CuNaO₃Ti (Pnma)
functional: r²SCAN
m*_DOS (electrons): 5.1 mₑ
effective density of states for electrons at room temperature: 2.9e+20 per cm³
gap to the next-higher conduction band: 0.00 eV
valence-band hole effective mass: 3.1 mₑ
m_dh*: 16 mₑ
valence-band effective DOS at room temperature: 1.5e+21 per cm³

magnesium tetraphosphide (P4₁2₁2)
functional: r²SCAN
m*_DOS (electrons): 3.9 mₑ
effective density of states for electrons at room temperature: 1.9e+20 per cm³
gap to the next-higher conduction band: 0.00 eV
valence-band hole effective mass: 2.2 mₑ
m_dh*: 6.8 mₑ
valence-band effective DOS at room temperature: 4.4e+20 per cm³

C7H8O3S (P212121)
functional: r2SCAN+rVV10
m*_DOS (electrons): 9.6 mₑ
effective density of states for electrons at room temperature: 7.4e+20 per cm³
gap to the next-higher conduction band: 0.00 eV
valence-band hole effective mass: 5.2 mₑ
m_dh*: 7.3 mₑ
valence-band effective DOS at room temperature: 5e+20 per cm³

FeMgO₈Se₂ (I4̄m2)
functional: r2SCAN+U
m*_DOS (electrons): 0.45 mₑ
effective density of states for electrons at room temperature: 7.5e+18 per cm³
energy separation to the next conduction band of the same spin: 1.23 eV
valence-band hole effective mass: 37 mₑ
m_dh*: 21 mₑ
valence-band effective DOS at room temperature: 2.4e+21 per cm³

titanium(IV) oxysulfate (Pnma)
functional: r²SCAN
m*_DOS (electrons): 4.2 mₑ
effective density of states for electrons at room temperature: 2.2e+20 per cm³
gap to the next-higher conduction band: 0.00 eV
valence-band hole effective mass: 2.0 mₑ
m_dh*: 5.7 mₑ
valence-band effective DOS at room temperature: 3.4e+20 per cm³

Cs₂Li₃NaSb₂ (Pm)
functional: r2SCAN+rVV10
m*_DOS (electrons): 0.26 mₑ
effective density of states for electrons at room temperature: 3.3e+18 per cm³
gap to the next-higher conduction band: 0.42 eV
valence-band hole effective mass: 0.57 mₑ
m_dh*: 1.3 mₑ
valence-band effective DOS at room temperature: 3.8e+19 per cm³

Na4PbGe2Te6 (C2)
functional: r2SCAN+rVV10
m*_DOS (electrons): 0.80 mₑ
effective density of states for electrons at room temperature: 1.8e+19 per cm³
gap to the next-higher conduction band: 0.65 eV
valence-band hole effective mass: 1.1 mₑ
m_dh*: 3.0 mₑ
valence-band effective DOS at room temperature: 1.3e+20 per cm³

K3Y2TiS6 (C2/m)
functional: r²SCAN
m*_DOS (electrons): 3.5 mₑ
effective density of states for electrons at room temperature: 1.7e+20 per cm³
energy separation to the next conduction band of the same spin: 0.03 eV
valence-band hole effective mass: 12 mₑ
m_dh*: 14 mₑ
valence-band effective DOS at room temperature: 1.3e+21 per cm³

Cs2KNp3S8 (R3m)
functional: r2SCAN+rVV10
m*_DOS (electrons): 5.2 mₑ
effective density of states for electrons at room temperature: 3e+20 per cm³
energy separation to the next conduction band of the same spin: 0.04 eV
separation between E_c↑ and E_c↓: 1.01 eV
valence-band hole effective mass: 4.2 mₑ
m_dh*: 2.1 mₑ

Cs₂KO₇RbV₂ (C2/m)
functional: r²SCAN
m*_DOS (electrons): 4.1 mₑ
effective density of states for electrons at room temperature: 2.1e+20 per cm³
gap to the next-higher conduction band: 0.05 eV
valence-band hole effective mass: 14 mₑ
m_dh*: 17 mₑ
valence-band effective DOS at room temperature: 1.7e+21 per cm³

K2AtCl (R-3m)
functional: r2SCAN+rVV10
m*_DOS (electrons): 0.35 mₑ
effective density of states for electrons at room temperature: 5.1e+18 per cm³
gap to the next-higher conduction band: 1.90 eV
valence-band hole effective mass: 2.1 mₑ
m_dh*: 4.7 mₑ
valence-band effective DOS at room temperature: 2.6e+20 per cm³

(NH₄)₂HPO₃·H₂O (P2₁/c)
functional: r2SCAN+rVV10
m*_DOS (electrons): 1.1 mₑ
effective density of states for electrons at room temperature: 3e+19 per cm³
gap to the next-higher conduction band: 0.30 eV
valence-band hole effective mass: 45 mₑ
m_dh*: 26 mₑ
valence-band effective DOS at room temperature: 3.4e+21 per cm³

C₁₅H₁₅F₂NO₃ (P1̄)
functional: r2SCAN+rVV10
m*_DOS (electrons): 9.6 mₑ
effective density of states for electrons at room temperature: 7.5e+20 per cm³
gap to the next-higher conduction band: 0.08 eV
m_dh*: 14 mₑ
valence-band effective DOS at room temperature: 1.3e+21 per cm³
valence-band separation E_v1 − E_v2: 0.09 eV

NaO₄PdSn (Imma)
functional: r²SCAN
m*_DOS (electrons): 2.1 mₑ
effective density of states for electrons at room temperature: 7.6e+19 per cm³
energy separation to the next conduction band of the same spin: 0.00 eV
valence-band hole effective mass: 6.9 mₑ
m_dh*: 7.7 mₑ
valence-band effective DOS at room temperature: 5.3e+20 per cm³

AgAuF₆Pd (P4₂nm)
functional: r²SCAN
m*_DOS (electrons): 2.0 mₑ
effective density of states for electrons at room temperature: 6.9e+19 per cm³
gap to the next-higher conduction band: 0.00 eV
valence-band hole effective mass: 7.5 mₑ
m_dh*: 16 mₑ
valence-band effective DOS at room temperature: 1.6e+21 per cm³

C₄H₉Br₂NO₂ (P2₁2₁2₁)
functional: r2SCAN+rVV10
m*_DOS (electrons): 13 mₑ
effective density of states for electrons at room temperature: 1.2e+21 per cm³
gap to the next-higher conduction band: 0.00 eV
valence-band hole effective mass: 25 mₑ
m_dh*: 20 mₑ
valence-band effective DOS at room temperature: 2.3e+21 per cm³

FeO₈P₂Te (P1̄)
functional: r2SCAN+U
m*_DOS (electrons): 3.3 mₑ
effective density of states for electrons at room temperature: 1.5e+20 per cm³
energy separation to the next conduction band of the same spin: 0.03 eV
m_dh*: 29 mₑ
valence-band effective DOS at room temperature: 3.9e+21 per cm³
energy separation to the next valence band of the same spin: 0.01 eV

Rb2K2SI2 (I4/mmm)
functional: r2SCAN+rVV10
m*_DOS (electrons): 0.39 mₑ
effective density of states for electrons at room temperature: 6.2e+18 per cm³
gap to the next-higher conduction band: 1.29 eV
valence-band hole effective mass: 1.6 mₑ
m_dh*: 4.8 mₑ
valence-band effective DOS at room temperature: 2.7e+20 per cm³

Cs₂HgO₄Pb (C2)
functional: r²SCAN
m*_DOS (electrons): 0.61 mₑ
effective density of states for electrons at room temperature: 1.2e+19 per cm³
gap to the next-higher conduction band: 2.82 eV
valence-band hole effective mass: 5.4 mₑ
m_dh*: 9.3 mₑ
valence-band effective DOS at room temperature: 7.2e+20 per cm³

C₁₄H₂₂N₂NiO₄S₄ (P1̄)
functional: r2SCAN+rVV10
m*_DOS (electrons): 3.6 mₑ
effective density of states for electrons at room temperature: 1.7e+20 per cm³
gap to the next-higher conduction band: 0.57 eV
valence-band hole effective mass: 19 mₑ
m_dh*: 9.3 mₑ
valence-band effective DOS at room temperature: 7.1e+20 per cm³

AgCl₈Co₂Cs₃ (P3̄m1)
functional: r2SCAN+U+rVV10
m*_DOS (electrons): 4.7 mₑ
effective density of states for electrons at room temperature: 2.5e+20 per cm³
energy separation to the next conduction band of the same spin: 0.09 eV
valence-band hole effective mass: 3.5 mₑ
m_dh*: 5.4 mₑ
valence-band effective DOS at room temperature: 3.2e+20 per cm³

CuKO₂Rb₂ (Pnnm)
functional: r²SCAN
m*_DOS (electrons): 0.76 mₑ
effective density of states for electrons at room temperature: 1.6e+19 per cm³
gap to the next-higher conduction band: 0.56 eV
valence-band hole effective mass: 16 mₑ
m_dh*: 21 mₑ
valence-band effective DOS at room temperature: 2.3e+21 per cm³

RbSrF3 (P4/mbm)
functional: r²SCAN
m*_DOS (electrons): 0.52 mₑ
effective density of states for electrons at room temperature: 9.5e+18 per cm³
gap to the next-higher conduction band: 2.13 eV
valence-band hole effective mass: 10 mₑ
m_dh*: 32 mₑ
valence-band effective DOS at room temperature: 4.5e+21 per cm³

CsRb3I4 (Pm-3m)
functional: r2SCAN+rVV10
m*_DOS (electrons): 0.35 mₑ
effective density of states for electrons at room temperature: 5.1e+18 per cm³
gap to the next-higher conduction band: 0.53 eV
valence-band hole effective mass: 2.1 mₑ
m_dh*: 6.1 mₑ
valence-band effective DOS at room temperature: 3.8e+20 per cm³

HNpO (R3̄m)
functional: r²SCAN
m*_DOS (electrons): 4.7 mₑ
effective density of states for electrons at room temperature: 2.5e+20 per cm³
energy separation to the next conduction band of the same spin: 0.00 eV
valence-band hole effective mass: 5.3 mₑ
m_dh*: 12 mₑ
valence-band effective DOS at room temperature: 1e+21 per cm³

AlCu₂FeO₄ (P3̄m1)
functional: r2SCAN+U
m*_DOS (electrons): 3.9 mₑ
effective density of states for electrons at room temperature: 2e+20 per cm³
energy separation to the next conduction band of the same spin: 0.11 eV
valence-band hole effective mass: 5.0 mₑ
m_dh*: 17 mₑ
valence-band effective DOS at room temperature: 1.7e+21 per cm³

B1 caesium fluoride
functional: r²SCAN
m*_DOS (electrons): 0.48 mₑ
effective density of states for electrons at room temperature: 8.3e+18 per cm³
gap to the next-higher conduction band: 2.22 eV
valence-band hole effective mass: 2.1 mₑ
m_dh*: 7.9 mₑ
valence-band effective DOS at room temperature: 5.5e+20 per cm³

CuCrHfS4 (P2/m)
functional: r²SCAN
m*_DOS (electrons): 1.3 mₑ
effective density of states for electrons at room temperature: 3.9e+19 per cm³
energy separation to the next conduction band of the same spin: 0.10 eV
valence-band hole effective mass: 0.40 mₑ
m_dh*: 0.55 mₑ
valence-band effective DOS at room temperature: 1e+19 per cm³

La₂MnS₆Sc (P2₁/c)
functional: r²SCAN
m*_DOS (electrons): 0.85 mₑ
effective density of states for electrons at room temperature: 2e+19 per cm³
energy separation to the next conduction band of the same spin: 0.12 eV
valence-band hole effective mass: 1.6 mₑ
m_dh*: 1.7 mₑ
valence-band effective DOS at room temperature: 5.4e+19 per cm³

Br₁₅Cs₂LaO₃Ta₆ (P3̄1c)
functional: r2SCAN+rVV10
m*_DOS (electrons): 3.8 mₑ
effective density of states for electrons at room temperature: 1.8e+20 per cm³
gap to the next-higher conduction band: 0.00 eV
valence-band hole effective mass: 24 mₑ
m_dh*: 14 mₑ
valence-band effective DOS at room temperature: 1.3e+21 per cm³

C11H14BrKN4O2Pt (C2/m)
functional: r2SCAN+rVV10
m*_DOS (electrons): 5.9 mₑ
effective density of states for electrons at room temperature: 3.6e+20 per cm³
gap to the next-higher conduction band: 0.71 eV
valence-band hole effective mass: 8.7 mₑ
m_dh*: 6.5 mₑ
valence-band effective DOS at room temperature: 4.2e+20 per cm³

YAgSn2S4 (P2/m)
functional: r²SCAN
m*_DOS (electrons): 1.1 mₑ
effective density of states for electrons at room temperature: 2.8e+19 per cm³
gap to the next-higher conduction band: 0.30 eV
valence-band hole effective mass: 0.40 mₑ
m_dh*: 0.97 mₑ
valence-band effective DOS at room temperature: 2.4e+19 per cm³